Q: What does r2SCAN give for Ir₃Ba₂O₈ in C2/m?
A: The sizes of spin moments (with spin-orbit coupling, Ir) is 0.22 μB.

Q: What does r2SCAN+U give for Ba3MnTa4O15 in P4/mbm?
A: The sizes of spin moments (with spin-orbit coupling, Mn) is 2.54 μB.

Q: What does r2SCAN+rVV10 give for VSeI in I-4m2?
A: The sizes of spin moments (with spin-orbit coupling, V) is 1.86 μB.

Q: What does r2SCAN+rVV10 give for VTaS₄ in P2/m?
A: The sizes of spin moments (with spin-orbit coupling, V) is 1.41 μB.

Q: What does r2SCAN give for Th₅CeS₆ in C2/m?
A: The sizes of spin moments (with spin-orbit coupling, Ce) is 0.89 μB and the net spin moment (with spin-orbit coupling) is 0.95 μB per formula unit.

Q: What does r2SCAN+U give for NpCoBa₂O₆ in Fm-3m?
A: The sizes of spin moments (with spin-orbit coupling, Co) is 2.57 μB, the sizes of spin moments (with spin-orbit coupling, Np) is 1.07 μB and the net spin moment (with spin-orbit coupling) is 3.94 μB per formula unit.

Task: estimate the r2SCAN result for PuAg₃Br₂F₆ in C2/m.
Answer: sizes of spin moments (with spin-orbit coupling, Pu) 2.67 μB

Task: estimate the r2SCAN+U+rVV10 result for V₃SI₇ in Cm.
Answer: sizes of spin moments (with spin-orbit coupling, V) 1.90 μB and net spin moment (with spin-orbit coupling) 6.03 μB per formula unit